Computed values

We ran r²SCAN+rVV10 on SiSe4 (I-42d) and found that its unit cell volume (Z = 4) is 528.8 Å³.
When rock-salt AlP is calculated with rSCAN, the unit cell volume is 128.2 Å³ and the number of atoms in the cell is 8.
We ran PBE on orthorhombic cesium palladium bismuth arsenide (Cs$_{2}$PdBiAs) (Amm2, orthorhombic) and found that its unit cell volume is 794.1 Å³ and its number of formula units Z is 4.
We ran PET-OMat-S (machine-learned potential) on Co3Pt3Cu (Cm) and found that its unit cell volume is 186.1 Å³ and its number of atoms in the cell is 14.
When SnZn4O5 (I-4) is calculated with PBEsol, the unit cell volume (Z = 2) is 260.2 Å³ and the volume per atom is 13.01 Å³.
We ran r²SCAN+rVV10 on orthorhombic Ge$_{2}$SeS (Pmn2$_{1}$, orthorhombic) and found that its unit cell volume is 179.1 Å³, its number of formula units Z is 2 and its volume per atom is 22.39 Å³.
When Sr2CdTeO6 (P21/c) is calculated with r²SCAN+rVV10, the unit cell volume is 272.4 Å³ and the number of atoms in the cell is 20.
When HgTl2Cl2 (I4/mmm) is calculated with PET-MAD-S 1.6 (machine-learned potential), the unit cell volume (10 atoms) is 367.1 Å³.
We ran B3LYP on BeB2O4 (R-3) and found that its unit cell volume (hexagonal axes) is 902.2 Å³ and its number of atoms in the cell is 126.
When Zn4SSe3 (P3m1) is calculated with PBEsol, the unit cell volume is 172.5 Å³ and the number of formula units Z is 1.
When monoclinic ordered AgSn$_{0.5}$Si$_{0.5}$Te$_{2}$ (C2, monoclinic) is calculated with PET-MAD-S 1.6 (machine-learned potential), the unit cell volume is 541.9 Å³ and the number of atoms in the cell is 16.
When TaWS4 (P-6m2) is calculated with PBE+D3(BJ), the unit cell volume (6 atoms) is 108.5 Å³.
We ran r2SCAN on ReO3 (P6/mmm) and found that its unit cell volume (Z = 3) is 173.0 Å³.
We ran r2SCAN on hexagonal scandium nickel ruthenium phosphide (ScNi$_{3}$Ru$_{3}$P$_{4}$) (P$\bar{6}$, hexagonal) and found that its unit cell volume (11 atoms) is 139.6 Å³.
When tetragonal Al$_{32}$Ge$_{16}$SeS$_{15}$ (P$\bar{4}$, tetragonal) is calculated with r²SCANh, the unit cell volume is 1402 Å³, the number of formula units Z is 1 and the volume per atom is 21.90 Å³.
We ran r²SCAN+rVV10 on triclinic C$_{17}$H$_{12}$ClNO$_{5}$ (P$\bar{1}$, triclinic) and found that its unit cell volume (Z = 2) is 723.6 Å³.
When monoclinic AgZn$_{2}$GaS$_{2}$Se$_{2}$ (Cm, monoclinic) is calculated with HSE06, the unit cell volume (16 atoms) is 360.6 Å³.
We ran PET-OMAD-S (machine-learned potential) on rhombohedral ordered Sc$_{0.5}$In$_{0.25}$Al$_{0.25}$N (R$\bar{3}$m, rhombohedral) and found that its unit cell volume (hexagonal axes) is 259.0 Å³ and its number of atoms in the cell is 24.
When monoclinic WTeSe (Pm, monoclinic) is calculated with r²SCAN+rVV10, the unit cell volume is 279.9 Å³ and the number of formula units Z is 4.
When orthorhombic intermetallic MoIr$_{2}$Co (Amm2, orthorhombic) is calculated with MACE-MPA-0 (machine-learned potential), the unit cell volume is 219.5 Å³ and the number of atoms in the cell is 16.
When tetragonal CaCu$_{2}$SiSe$_{4}$ (I$\bar{4}$2m, tetragonal) is calculated with r²SCAN+rVV10, the unit cell volume (16 atoms) is 361.8 Å³.
When wurtzite-derived Mg$_{2}$PN$_{3}$ is calculated with r²SCAN+rVV10, the unit cell volume (Z = 4) is 257.5 Å³.
When M-type GdTaO$_{4}$ is calculated with r2SCAN, the unit cell volume (Z = 4) is 303.4 Å³.
When rhombohedral tantalum sulfide (TaS$_{2}$) (R$\bar{3}$m, rhombohedral) is calculated with BEEF-vdW, the unit cell volume (hexagonal axes) is 381.3 Å³ and the number of atoms in the cell is 18.